crystal; space group; functional; remark; result
RuLa2Ba4SbO12; C2/m; r2SCAN; -; "E_above_hull 0.0 meV per atom; E_coh 5.71 eV/atom; mass density 6.48 g cm⁻³; ΔE_f with SOC -2.757 eV/atom"
Ba2Cu3O4Cl2; I4/mmm; r²SCAN+U; -; "E_above_hull 0.0 meV per atom; mass density 4.68 g cm⁻³"
NiLiBO3; P-1; r²SCAN+U; -; "E_above_hull 54 meV per atom; mass density 3.70 g cm⁻³"
C12H16AgBF4N4O2; P-4; r²SCAN+rVV10; -; "E_above_hull 291 meV per atom; E_coh 4.67 eV/atom; mass density 1.82 g cm⁻³"
sodium holmium iodide (Na3HoI6); C2; r²SCAN+rVV10; 4f levels left out; "E_above_hull 10 meV per atom; mass density 4.44 g cm⁻³; ΔE_f with SOC -1.498 eV/atom"
NiGaCr4Se8; F-43m; r2SCAN; -; "E_above_hull 1 meV per atom; E_coh 3.74 eV/atom; mass density 5.63 g cm⁻³"
Ba2NdPaO6; Fm-3m; r2SCAN; 4f levels left out; "E_above_hull 28 meV per atom; mass density 6.85 g cm⁻³"
Ba2In2O5; Pmm2; r2SCAN; -; "E_above_hull 60 meV per atom; E_coh 4.82 eV/atom; mass density 6.42 g cm⁻³"
rubidium potassium chromium oxide (RbK2CrO4); Fmm2; r²SCAN+U; -; "E_above_hull 38 meV per atom; mass density 3.17 g cm⁻³"
strontium chromium oxide (Sr2CrO4); P21/c; r²SCAN+U; -; "E_above_hull 5 meV per atom; mass density 4.62 g cm⁻³"
bismuth titanium vanadium oxide (Bi6TiV2O16); C2; r2SCAN; -; "E_above_hull 0.0 meV per atom; E_coh 4.89 eV/atom; mass density 7.58 g cm⁻³; ΔE_f with SOC -1.849 eV/atom"
Cu2CdO3; Pmmn; r2SCAN; -; "E_above_hull 40 meV per atom; E_coh 3.79 eV/atom; mass density 6.73 g cm⁻³"
strontium lead cadmium oxide (SrPbCdO4); P2/m; r2SCAN; -; "E_above_hull 23 meV per atom; E_coh 4.15 eV/atom; mass density 7.71 g cm⁻³; ΔE_f with SOC -1.681 eV/atom"
IrCs2H4F10; P21/c; r2SCAN; -; "E_above_hull 0.0 meV per atom; E_coh 3.66 eV/atom; mass density 4.24 g cm⁻³; ΔE_f with SOC -2.102 eV/atom"
GaI3O9; P63; r2SCAN; -; "E_above_hull 0.0 meV per atom; E_coh 3.10 eV/atom; mass density 5.15 g cm⁻³; ΔE_f with SOC -0.608 eV/atom"
C6H8N2O; P21/c; r²SCAN+rVV10; -; "E_above_hull 162 meV per atom; E_coh 4.75 eV/atom; mass density 1.39 g cm⁻³"